Simulation summary

AuF4 [Fdd2] by hybrid DFT (HSE06) -> maximum absolute site-projected moment within Au spheres 0.40 μ_B, maximum absolute site-projected moment within F spheres 0.16 μ_B
LaAg3Ti4O12 [Im-3, #204] by hybrid DFT (HSE06) -> maximum absolute site-projected moment within Ag spheres 0.34 μ_B
Ba2AgOsO6 [I4/m, #87] by hybrid DFT (HSE06) -> maximum absolute site-projected moment within Os spheres 0.42 μ_B
Lu2FeTiO6 [P-1] by hybrid DFT (HSE06) -> maximum absolute site-projected moment within Fe spheres 3.44 μ_B
LiW6CCl18 [P1, #1] by hybrid DFT (HSE06) -> maximum absolute site-projected moment within W spheres 0.99 μ_B
Au(O2)F4 [P-1, #2] by hybrid DFT (HSE06) -> maximum absolute site-projected moment within O spheres 0.30 μ_B
Hf2SnF11 [Ibam, #72] by hybrid DFT (HSE06) -> maximum absolute site-projected moment within Sn spheres 0.28 μ_B
Mn(BF4)2 [Pnma] by hybrid DFT (HSE06) -> maximum absolute site-projected moment within Mn spheres 4.34 μ_B
Ba4Sr4Cu5Co3O24 [P1, #1] by hybrid DFT (HSE06) -> maximum absolute site-projected moment within Co spheres 2.69 μ_B, maximum absolute site-projected moment within Cu spheres 0.83 μ_B, maximum absolute site-projected moment within O spheres 0.55 μ_B
La2Cl5 [P21/m, #11] by hybrid DFT (HSE06) -> maximum absolute site-projected moment within La spheres 0.17 μ_B
Li2PaO3 [Cmmm] by hybrid DFT (HSE06) -> maximum absolute site-projected moment within Pa spheres 0.76 μ_B
KV(SO4)2 [R-3] by hybrid DFT (HSE06) -> maximum absolute site-projected moment within V spheres 1.58 μ_B